Simulation summary

When a Cr dopant on a Zn site (Cr_Zn) in monoclinic CdZn2S3 (No. 9) (4a (0.0, 0.25, 0.5)) is calculated with HSE06, the (0/+) thermodynamic transition level above the valence band edge is 0.81 eV, the (0/+) thermodynamic transition level below the conduction band edge is 2.01 eV, the (-/0) thermodynamic transition level above the valence band edge is 2.72 eV and the (-/0) thermodynamic transition level below the conduction band edge is 0.09 eV.
When a F dopant on a Se site (F_Se) in monoclinic Cu2CdSiSeS3 (No. 8) is calculated with HSE06 (remark: further charges may be stable), the (-/+) thermodynamic transition level above the valence band edge is 1.99 eV and the (-/+) thermodynamic transition level below the conduction band edge is 0.10 eV.
We ran HSE06 on a Hg-site vacancy (V_Hg) in tetragonal ordered Mg0.5Hg0.25Zn0.25S (No. 121) (remark: further charges may be stable) and found that its (2+/4+) thermodynamic transition level above the valence band edge is 0.06 eV, its (2+/4+) thermodynamic transition level below the conduction band edge is 2.73 eV, its (-/2+) thermodynamic transition level above the valence band edge is 1.08 eV, its (-/2+) thermodynamic transition level below the conduction band edge is 1.71 eV, its (2-/-) thermodynamic transition level above the valence band edge is 1.17 eV and its (2-/-) thermodynamic transition level below the conduction band edge is 1.62 eV.
When antisite Ag on the Ga sublattice (Ag_Ga) in tetragonal ordered AgGa0.5Al0.5Se2 (No. 82) is calculated with HSE06 (remark: further charges may be stable), the (-/0) thermodynamic transition level above the valence band edge is 0.56 eV, the (-/0) thermodynamic transition level below the conduction band edge is 1.32 eV, the (2-/-) thermodynamic transition level above the valence band edge is 1.08 eV and the (2-/-) thermodynamic transition level below the conduction band edge is 0.80 eV.
We ran HSE06 on a Si dopant on a Ga site (Si_Ga) in orthorhombic Zn2GaO2N (No. 36) and found that its (0/+) thermodynamic transition level above the valence band edge is 2.61 eV and its (0/+) thermodynamic transition level below the conduction band edge is 0.03 eV.
We ran HSE06 on a Cl dopant on an O site (Cl_O) in trigonal Sc2In4O9 (No. 165) (on the 12g position, fractional coordinates 0.04, 0.36, 0.92) and found that its (0/+) thermodynamic transition level above the valence band edge is 3.99 eV and its (0/+) thermodynamic transition level below the conduction band edge is 0.02 eV.
We ran r²SCAN with HSE06 band edges on Zr on Dy's site in DyNbO4 (I41/a) (remark: further charges may be stable; 4f levels left out) and found that its (0/+) thermodynamic transition level above the valence band edge is 4.37 eV and its (0/+) thermodynamic transition level below the conduction band edge is 1.08 eV.
We ran r²SCAN+rVV10 with HSE06 band edges on Nd on Hg's site in Rb2Hg2SnTe4 (C2/m) (remark: 4f levels left out) and found that its (0/+) thermodynamic transition level above the valence band edge is 0.74 eV and its (0/+) thermodynamic transition level below the conduction band edge is 0.00 eV.
When In on Te's site in AgInTe2 (I-42d) is calculated with HSE06, the (0/+) thermodynamic transition level above the valence band edge is 0.50 eV, the (0/+) thermodynamic transition level below the conduction band edge is 0.49 eV, the (-/0) thermodynamic transition level above the valence band edge is 0.83 eV and the (-/0) thermodynamic transition level below the conduction band edge is 0.16 eV.
We ran HSE06 on a S dopant on an O site next to a Ga-site vacancy (S_O–V_Ga) in monoclinic Ga2O3 (remark: S_O–v_Ga can rearrange into a lower defect) and found that its (-/0) thermodynamic transition level above the valence band edge is 2.94 eV, its (-/0) thermodynamic transition level below the conduction band edge is 1.24 eV, its (3-/-) thermodynamic transition level above the valence band edge is 3.04 eV and its (3-/-) thermodynamic transition level below the conduction band edge is 1.14 eV.
When Pb on Zr's site in amorphous ZrO2 (mean over sites) is calculated with HSE06 (remark: this method failed its lab check; a learned potential made the glass; the carrier often lies away from the defect), the (0/+) thermodynamic transition level above the valence band edge is 0.93 eV and the (0/+) thermodynamic transition level below the conduction band edge is 4.28 eV.
When a Si dopant on a Ga site (Si_Ga) in monoclinic ordered Ga0.75Al0.25N (No. 8) (2a (0, 0, 0)) is calculated with DD-RSH-CAM (remark: further charges may be stable), the (0/+) thermodynamic transition level above the valence band edge is 4.23 eV and the (0/+) thermodynamic transition level below the conduction band edge is 0.04 eV.
When Ge vacancy in GeSb4S7 (P21/m) is calculated with r²SCAN+rVV10 with HSE06 band edges, the (2-/2+) thermodynamic transition level above the valence band edge is 0.52 eV and the (2-/2+) thermodynamic transition level below the conduction band edge is 1.11 eV.
We ran r²SCAN with HSE06 band edges on a Be dopant on a B site (Be_B) in orthorhombic MgB2C2 (No. 64) (frac. coords [0, 0.09, 0.22], Wyckoff symbol 8f) (remark: further charges may be stable) and found that its (-/0) thermodynamic transition level above the valence band edge is 0.34 eV and its (-/0) thermodynamic transition level below the conduction band edge is 1.55 eV.
When a F dopant on an O site (F_O) in ordered Hf0.5Zr0.5O2 (No. 7) (alloy in an ordered configuration) is calculated with PBE0, the (0/+) thermodynamic transition level above the valence band edge is 5.66 eV and the (-/0) thermodynamic transition level above the valence band edge is 5.72 eV.
When an O dopant on a P site (O_P) in monoclinic IrSbP (No. 14) is calculated with HSE06 (remark: further charges may be stable), the (-/+) thermodynamic transition level above the valence band edge is 0.58 eV and the (-/+) thermodynamic transition level below the conduction band edge is 0.88 eV.
We ran r²SCAN with HSE06 band edges on an O dopant on a Sb site (O_Sb) in cubic NbFeSb (No. 216) (remark: further charges may be stable) and found that its (3-/-) thermodynamic transition level above the valence band edge is 1.02 eV and its (3-/-) thermodynamic transition level below the conduction band edge is 0.24 eV.
We ran r²SCAN with HSE06 band edges on antisite Mo on the Y sublattice (Mo_Y) in monoclinic Y2Mo4O15 (No. 14) (remark: further charges may be stable) and found that its (2+/3+) thermodynamic transition level above the valence band edge is 1.70 eV, its (2+/3+) thermodynamic transition level below the conduction band edge is 3.10 eV, its (+/2+) thermodynamic transition level above the valence band edge is 2.31 eV, its (+/2+) thermodynamic transition level below the conduction band edge is 2.49 eV, its (0/+) thermodynamic transition level above the valence band edge is 3.49 eV and its (0/+) thermodynamic transition level below the conduction band edge is 1.31 eV.
We ran HSE06 on a B dopant on a Si site next to a Ge-site vacancy (B_Si–V_Ge) in zinc blende Si0.5Ge0.5 (alloy in an ordered configuration) (remark: B_Si–v_Ge(-1) can rearrange into a lower defect; B_Si–v_Ge(-2) can rearrange into a lower defect) and found that its (2-/-) thermodynamic transition level above the valence band edge is 0.98 eV and its (2-/-) thermodynamic transition level below the conduction band edge is 0.11 eV.
When In on Cd's site in AgCuCdGeSe4 (I-4) is calculated with HSE06, the (0/+) thermodynamic transition level above the valence band edge is 0.81 eV and the (0/+) thermodynamic transition level below the conduction band edge is 0.00 eV.
We ran r²SCAN with HSE06 band edges on a K dopant on a Ba site (K_Ba) in double perovskite Ba2ZnMoO6 and found that its (0/+) thermodynamic transition level above the valence band edge is 0.63 eV, its (0/+) thermodynamic transition level below the conduction band edge is 2.99 eV, its (-/0) thermodynamic transition level above the valence band edge is 0.68 eV and its (-/0) thermodynamic transition level below the conduction band edge is 2.94 eV.
We ran r²SCAN+rVV10 with HSE06 band edges on a Ga-site vacancy (V_Ga) in cubic ordered In0.25Ga0.75As (No. 215) and found that its (-/+) thermodynamic transition level above the valence band edge is 0.46 eV, its (-/+) thermodynamic transition level below the conduction band edge is 0.54 eV, its (2-/-) thermodynamic transition level above the valence band edge is 0.48 eV, its (2-/-) thermodynamic transition level below the conduction band edge is 0.52 eV, its (3-/2-) thermodynamic transition level above the valence band edge is 0.64 eV and its (3-/2-) thermodynamic transition level below the conduction band edge is 0.36 eV.
When antisite Se on the Cd sublattice (Se_Cd) in monoclinic HgCd2Se3 (No. 9) (4a (0.5, 0.08, 0.5)) is calculated with r²SCAN+rVV10 with HSE06 band edges (remark: further charges may be stable), the (+/2+) thermodynamic transition level above the valence band edge is 0.16 eV, the (+/2+) thermodynamic transition level below the conduction band edge is 0.77 eV, the (0/+) thermodynamic transition level above the valence band edge is 0.43 eV and the (0/+) thermodynamic transition level below the conduction band edge is 0.50 eV.
We ran PBE0 on a Nb dopant on a Sn site next to a Sn-site vacancy (Nb_Sn–V_Sn) in rutile SnO2 (remark: Nb_Sn–v_Sn can rearrange into a lower defect) and found that its (3-/2-) thermodynamic transition level above the valence band edge is 2.59 eV.